Y₅Ge₄Te [Pmmn, orthorhombic]
functional: r²SCAN
magnetic moment: 0.00 μB per formula unit

SnS [P2₁3, cubic]
functional: r²SCAN
total spin moment per formula unit: 0.00 μB

Li₂TaSbO₆ [R3, rhombohedral]
functional: r²SCAN
total spin moment per formula unit: 0.00 μB

BaCuN [C2/c]
functional: r²SCAN
magnetic moment per formula unit: 0.00 μB

Ti₃Mo₃Ge₂C [P-62m, hexagonal]
functional: r²SCAN
total spin moment per formula unit: 0.00 μB

Mn3CoSn8 [P422]
functional: HSE
remark: another spin order may be lower
magnetic moment: 1.67 μB per formula unit

Pb(OH)4 [Pc]
functional: r2SCAN+rVV10
net magnetic moment: 0.00 μB/formula unit

Mg₂VGa₃ [Cmcm, orthorhombic]
functional: r²SCAN
net magnetic moment: 0.00 μB/formula unit

Co₃Nb₂O₈ [P-1, triclinic]
functional: GGA-PBEsol
remark: doubtful: two programs disagree under PBEsol; another spin order may be lower
magnetic moment per formula unit: 9.00 μB

Pt₅NiSb [P4/mmm, tetragonal]
functional: LDA
total magnetic moment: 0.00 μB/formula unit

Rh3Au [Pm-3m]
functional: GGA-PBEsol
remark: doubtful: two programs disagree under PBEsol
total spin moment per formula unit: 0.38 μB

CuGaO₂ [P3m1, trigonal]
functional: r2SCAN+D4
net moment: 0.23 μB/formula unit

Ti₆RhGa [Pm-3, cubic]
functional: r²SCAN
magnetic moment: 3.6 μB/formula unit

B4SeS3 [P-3m1]
functional: r²SCAN
net moment: 0.00 μB/formula unit

RuIrSb₅Te [C2/m, monoclinic]
functional: r²SCAN
total magnetic moment per formula unit: 0.00 μB

MgAg₆Al₂ [P-3m1, trigonal]
functional: r²SCAN
net moment per formula unit: 0.00 μB

glaserite-type Tl₂MoO₄
functional: r2SCAN+rVV10
total spin moment: 0.00 μB/formula unit

Zr₂Mn₃Os [P6₃/mmc, hexagonal]
functional: r²SCAN
net magnetic moment: 0.00 μB/formula unit

GaCl [Cmcm]
functional: r²SCAN
net moment: 0.00 μB/formula unit

EuZn₂SiGe [Cmcm, orthorhombic]
functional: HSE
remark: another spin order may be lower
total magnetic moment: 7.01 μB/formula unit

Ca2H2Te [P-3m1]
functional: r2SCANh
magnetic moment per formula unit: 0.00 μB

Ag₂Cr₂TiSe₆ [P-31m, trigonal]
functional: GGA-PBEsol
remark: other calculations of this phase find no net moment
net moment per formula unit: 5.93 μB

HfMnAs [Pnma, orthorhombic]
functional: r²SCAN
total magnetic moment: 0.00 μB/formula unit

pyrochlore Gd₂Hf₂O₇
functional: r²SCAN
total magnetic moment per formula unit: 0.00 μB

Bi₃ScS₆ [Pnnm, orthorhombic]
functional: HSE
total spin moment: 0.00 μB/formula unit

Sr₂AsBr [R-3m, rhombohedral]
functional: r2SCANh
net magnetisation: 0.00 μB per formula unit

γ′-Co₄N
functional: r2SCAN+rVV10
magnetic moment per formula unit: 6.73 μB

Nb₅Ge₃ [I4/mcm, tetragonal]
functional: r²SCAN
net magnetic moment: 0.00 μB/formula unit

GeSi₃O₇ [P3₂, trigonal]
functional: HSE
net magnetisation: 0.00 μB per formula unit

cubic double perovskite Pb₂CoWO₆
functional: TPSS
remark: another spin order may be lower
magnetic moment: 3.00 μB/formula unit

Sr2InRuO6 [P42/n]
functional: r²SCAN
magnetic moment: 0.00 μB/formula unit

Tl₃ScPu₂Te₆ [C2/m, monoclinic]
functional: r2SCAN+rVV10
magnetic moment: 0.00 μB per formula unit